defect chalcopyrite mercury gallium telluride (space group I-4) was studied in PET-OMAD-S (machine-learned potential), where its bulk modulus B equals 29 GPa.